Calculated properties

Tl3Cr2HfS6 (C2/m) by r2SCAN => electrons per atom (filled shells, Tl 6s) 1.7, band centre from the Fermi level (filled shells, Tl 6s) -5.80 eV, electrons per atom (filled shells, Tl 6p) 1.1, electrons per atom (filled shells, Cr 3d) 4.7, band centre from the Fermi level (filled shells, Cr 3d) -2.93 eV, electrons per atom (filled shells, Hf 5d) 2.6
BaWO4 (001) (I4_1/a)/Sb2S3 (100) (Pnma) interface by r²SCAN+rVV10 => work of separation 0.28 J/m², shortest distance across 2.75 Å, interface dipole -0.10 eV
ScCu5Ga7 (Imm2) by r2SCAN => bulk modulus 112 GPa
AgGaTeS (Cc) by r²SCAN+rVV10 => volume 25 Å³ per atom
ZnCrF6 (R-3), (0001) surface, ending in half a plane of Zn over 3 F, from the bulk band edges by HSE06 => surface ionization energy 11.0 eV
caesium tellurite (P321), electrons in the conduction band by HSE06+SOC => Seebeck coefficient at 900 K (doping 1e+18 per cm³) -748 μV/K, Seebeck coefficient at 900 K (doping 1e+19 per cm³) -549 μV/K, Seebeck coefficient at 900 K (doping 1e+20 per cm³) -352 μV/K, Seebeck coefficient at 900 K (doping 1e+21 per cm³) -159 μV/K
Ti2CuZn (P4/mmm) by r2SCAN => states at the Fermi level per eV per atom of its element (Ti 3d) 0.99, states at the Fermi level per eV per atom of its element (Cu 3d) 0.15, states at the Fermi level per eV per atom of its element (Zn 3d) 0.018
MoO3 (100) (Pnma)/LaCuO2 (01-12) (R-3m) interface by r²SCAN+rVV10 => work of separation 0.58 J/m², shortest distance across 2.53 Å, interface dipole 1.95 eV